Simulation summary

compound, space group, method, remark, result
monoclinic Cs3PuCl7, Cm, r2SCAN+rVV10 shifted to the HSE06 gap, -, computed optical absorption onset relative to Eg 0.04 eV; direct absorption edge (α = 10 μm⁻¹) 3.75 eV; 589 nm absorption coefficient due to k-conserving transitions 0.00 per μm; ideal PCE at 0.5 μm absorber thickness (direct transitions only) 9.7 %
AuCrF6, R-3, r2SCAN+U shifted to the HSE06 gap, -, computed optical absorption onset relative to Eg 0.04 eV; direct absorption edge (α = 10 μm⁻¹) 2.37 eV; 589 nm absorption coefficient due to k-conserving transitions 0.00 per μm; ideal PCE at 0.5 μm absorber thickness (direct transitions only) 13.3 %
monoclinic RbCoZrSe3, P21/m, r2SCAN+rVV10 shifted to the HSE06 gap, -, computed optical absorption onset relative to Eg 0.16 eV; direct absorption edge (α = 10 μm⁻¹) 1.76 eV; 589 nm absorption coefficient due to k-conserving transitions 10 per μm; ideal PCE at 0.5 μm absorber thickness (direct transitions only) 26.5 %
RbKSe5, Cm, r2SCAN+rVV10 shifted to the HSE06 gap, -, computed optical absorption onset relative to Eg 0.35 eV; direct absorption edge (α = 10 μm⁻¹) 2.00 eV; 589 nm absorption coefficient due to k-conserving transitions 15 per μm; ideal PCE at 0.5 μm absorber thickness (direct transitions only) 20.2 %
monoclinic CaBi2O5, P21/c, r2SCAN shifted to the HSE06 gap, -, computed optical absorption onset relative to Eg 0.01 eV; direct absorption edge (α = 10 μm⁻¹) 2.32 eV; 589 nm absorption coefficient due to k-conserving transitions 0.00 per μm; ideal PCE at 0.5 μm absorber thickness (direct transitions only) 19.2 %
monoclinic LaEuAl3O7, P21, r2SCAN shifted to the HSE06 gap, -, computed optical absorption onset relative to Eg 0.68 eV; direct absorption edge (α = 10 μm⁻¹) 3.05 eV; 589 nm absorption coefficient due to k-conserving transitions 0.00 per μm; ideal PCE at 0.5 μm absorber thickness (direct transitions only) 11.7 %
monoclinic Ba2LaPaAs4, P2/m, r2SCAN+rVV10 shifted to the HSE06 gap, -, computed optical absorption onset relative to Eg 0.31 eV; direct absorption edge (α = 10 μm⁻¹) 1.25 eV; 589 nm absorption coefficient due to k-conserving transitions 32 per μm; ideal PCE at 0.5 μm absorber thickness (direct transitions only) 11.1 %
Rb2CdSnTe4, I-42m, r2SCAN+rVV10 shifted to the HSE06 gap, -, computed optical absorption onset relative to Eg 0.71 eV; direct absorption edge (α = 10 μm⁻¹) 2.48 eV; 589 nm absorption coefficient due to k-conserving transitions 0.47 per μm; ideal PCE at 0.5 μm absorber thickness (direct transitions only) 12.7 %
TlFeSe2, C2/m, r2SCAN+rVV10 shifted to the HSE06 gap, -, computed optical absorption onset relative to Eg 0.30 eV; direct absorption edge (α = 10 μm⁻¹) 2.23 eV; 589 nm absorption coefficient due to k-conserving transitions 4.4 per μm; ideal PCE at 0.5 μm absorber thickness (direct transitions only) 19.3 %
KTlFeBr5, C2/c, r2SCAN+U+rVV10 shifted to the HSE06 gap, -, computed optical absorption onset relative to Eg 0.02 eV; direct absorption edge (α = 10 μm⁻¹) 2.64 eV; 589 nm absorption coefficient due to k-conserving transitions 0.00 per μm; ideal PCE at 0.5 μm absorber thickness (direct transitions only) 11.5 %
BiCd3GaO6, R3m, r2SCAN shifted to the HSE06 gap, -, computed optical absorption onset relative to Eg 1.27 eV; direct absorption edge (α = 10 μm⁻¹) 3.05 eV; 589 nm absorption coefficient due to k-conserving transitions 0.00 per μm; ideal PCE at 0.5 μm absorber thickness (direct transitions only) 5.3 %
triclinic C14H9IN2, P-1, r2SCAN+rVV10 shifted to the HSE06 gap, -, computed optical absorption onset relative to Eg 0.07 eV; direct absorption edge (α = 10 μm⁻¹) 2.94 eV; 589 nm absorption coefficient due to k-conserving transitions 0.00 per μm; ideal PCE at 0.5 μm absorber thickness (direct transitions only) 5.1 %
Cs2SnI5Br, I4mm, r2SCAN+rVV10 shifted to the HSE06 gap, -, computed optical absorption onset relative to Eg 0.50 eV; direct absorption edge (α = 10 μm⁻¹) 4.67 eV; 589 nm absorption coefficient due to k-conserving transitions 6.7 per μm; ideal PCE at 0.5 μm absorber thickness (direct transitions only) 20.5 %
monoclinic CsRbSe5, Cm, r2SCAN+rVV10 shifted to the HSE06 gap, -, computed optical absorption onset relative to Eg 0.12 eV; direct absorption edge (α = 10 μm⁻¹) 2.03 eV; 589 nm absorption coefficient due to k-conserving transitions 13 per μm; ideal PCE at 0.5 μm absorber thickness (direct transitions only) 25.6 %
monoclinic K2TaCl4F2, C2/m, r2SCAN+rVV10 shifted to the HSE06 gap, -, computed optical absorption onset relative to Eg 0.34 eV; direct absorption edge (α = 10 μm⁻¹) 2.86 eV; 589 nm absorption coefficient due to k-conserving transitions 0.00 per μm; ideal PCE at 0.5 μm absorber thickness (direct transitions only) 3.3 %
Rb3Ca2NpS6, C2/m, r2SCAN+rVV10 shifted to the HSE06 gap, -, computed optical absorption onset relative to Eg 0.16 eV; direct absorption edge (α = 10 μm⁻¹) 2.78 eV; 589 nm absorption coefficient due to k-conserving transitions 1.8 per μm; ideal PCE at 0.5 μm absorber thickness (direct transitions only) 16.6 %
monoclinic K2CuH2F8, P21/c, r2SCAN shifted to the HSE06 gap, -, computed optical absorption onset relative to Eg 0.05 eV; direct absorption edge (α = 10 μm⁻¹) 3.69 eV; 589 nm absorption coefficient due to k-conserving transitions 0.00 per μm; ideal PCE at 0.5 μm absorber thickness (direct transitions only) 4.6 %
triclinic C44H24N4, P-1, r2SCAN+rVV10 shifted to the HSE06 gap, -, computed optical absorption onset relative to Eg 0.15 eV; direct absorption edge (α = 10 μm⁻¹) 1.79 eV; ideal PCE at 0.5 μm absorber thickness (direct transitions only) 14.4 %
triclinic C2H6NI2, P-1, r2SCAN+rVV10 shifted to the HSE06 gap, -, computed optical absorption onset relative to Eg 0.10 eV; direct absorption edge (α = 10 μm⁻¹) 2.91 eV; 589 nm absorption coefficient due to k-conserving transitions 0.00 per μm; ideal PCE at 0.5 μm absorber thickness (direct transitions only) 9.5 %
trigonal Ca2Bi2Se5, P-3m1, r2SCAN+rVV10 shifted to the HSE06 gap, -, computed optical absorption onset relative to Eg 0.49 eV; direct absorption edge (α = 10 μm⁻¹) 2.43 eV; 589 nm absorption coefficient due to k-conserving transitions 1.9 per μm; ideal PCE at 0.5 μm absorber thickness (direct transitions only) 20.8 %
trigonal BaCd2P2, P-3m1, r2SCAN+rVV10 shifted to the HSE06 gap, -, computed optical absorption onset relative to Eg 0.07 eV; direct absorption edge (α = 10 μm⁻¹) 2.38 eV; 589 nm absorption coefficient due to k-conserving transitions 6.9 per μm; ideal PCE at 0.5 μm absorber thickness (direct transitions only) 29.0 %
orthorhombic CsMnZr6I14, Cmce, r2SCAN+rVV10 shifted to the HSE06 gap, -, computed optical absorption onset relative to Eg 0.10 eV; direct absorption edge (α = 10 μm⁻¹) 2.95 eV; 589 nm absorption coefficient due to k-conserving transitions 0.015 per μm; ideal PCE at 0.5 μm absorber thickness (direct transitions only) 18.1 %
monoclinic Na3HgAs, P21/m, r2SCAN+rVV10 shifted to the HSE06 gap, -, computed optical absorption onset relative to Eg 0.20 eV; direct absorption edge (α = 10 μm⁻¹) 1.23 eV; 589 nm absorption coefficient due to k-conserving transitions 62 per μm; ideal PCE at 0.5 μm absorber thickness (direct transitions only) 8.7 %
defect chalcopyrite cadmium indium telluride, I-4, r2SCAN shifted to the HSE06 gap + spin-orbit coupling, -, computed optical absorption onset relative to Eg 0.13 eV; direct absorption edge (α = 10 μm⁻¹) 2.35 eV; 589 nm absorption coefficient due to k-conserving transitions 5.7 per μm; ideal PCE at 0.5 μm absorber thickness (direct transitions only) 28.9 %
monoclinic Sr2TmMoO6, C2/m, r2SCAN+U shifted to the HSE06 gap, 4f levels left out, computed optical absorption onset relative to Eg 1.77 eV; direct absorption edge (α = 10 μm⁻¹) 3.28 eV; 589 nm absorption coefficient due to k-conserving transitions 0.46 per μm; ideal PCE at 0.5 μm absorber thickness (direct transitions only) 8.6 %
monoclinic Ba2Ti3Ir4O18, P21/c, r2SCAN shifted to the HSE06 gap, -, computed optical absorption onset relative to Eg 0.03 eV; direct absorption edge (α = 10 μm⁻¹) 1.65 eV; 589 nm absorption coefficient due to k-conserving transitions 40 per μm; ideal PCE at 0.5 μm absorber thickness (direct transitions only) 31.2 %
hexagonal tripotassium arsenide, P63/mmc, r2SCAN+rVV10 shifted to the HSE06 gap, -, computed optical absorption onset relative to Eg 0.13 eV; direct absorption edge (α = 10 μm⁻¹) 1.86 eV; 589 nm absorption coefficient due to k-conserving transitions 15 per μm; ideal PCE at 0.5 μm absorber thickness (direct transitions only) 22.2 %
monoclinic ordered MgSiAs1.5P0.5, C2, r2SCAN shifted to the HSE06 gap, -, computed optical absorption onset relative to Eg 0.83 eV; direct absorption edge (α = 10 μm⁻¹) 3.07 eV; 589 nm absorption coefficient due to k-conserving transitions 0.013 per μm; ideal PCE at 0.5 μm absorber thickness (direct transitions only) 6.7 %
monoclinic Ba2Ca2Bi3, C2/m, r2SCAN+rVV10 shifted to the HSE06 gap, -, computed optical absorption onset relative to Eg 0.26 eV; direct absorption edge (α = 10 μm⁻¹) 1.67 eV; 589 nm absorption coefficient due to k-conserving transitions 16 per μm; ideal PCE at 0.5 μm absorber thickness (direct transitions only) 23.1 %
trigonal LiAgPuBr6, P-31c, r2SCAN+rVV10 shifted to the HSE06 gap, -, computed optical absorption onset relative to Eg 0.11 eV; direct absorption edge (α = 10 μm⁻¹) 1.96 eV; 589 nm absorption coefficient due to k-conserving transitions 13 per μm; ideal PCE at 0.5 μm absorber thickness (direct transitions only) 27.7 %
trigonal Nb3TeI3Cl4, P3m1, r2SCAN+rVV10 shifted to the HSE06 gap, -, computed optical absorption onset relative to Eg 0.02 eV; direct absorption edge (α = 10 μm⁻¹) 1.85 eV; 589 nm absorption coefficient due to k-conserving transitions 3.9 per μm; ideal PCE at 0.5 μm absorber thickness (direct transitions only) 30.1 %
rhombohedral Rb3Au3Bi2, R-3m, r2SCAN+rVV10 shifted to the HSE06 gap, -, computed optical absorption onset relative to Eg 0.33 eV; direct absorption edge (α = 10 μm⁻¹) 1.93 eV; 589 nm absorption coefficient due to k-conserving transitions 31 per μm; ideal PCE at 0.5 μm absorber thickness (direct transitions only) 22.3 %